Computed values

## Li3WO3N (R3m)
r²SCAN results
mass density: 4.85 g/cm³
ΔE vs. competing phases: 34 meV atom⁻¹
cohesive energy: 5.21 eV per atom

## Ga2O3 (Ia-3)
r²SCAN results
mass density: 6.26 g/cm³
cohesive energy: 4.89 eV per atom
measured: Ga2O3 (alpha, R-3c): density 6.44 g/cm³; Ga2O3 (β, monoclinic, C2/m): cohesive energy 4.9031 eV per atom (0 K)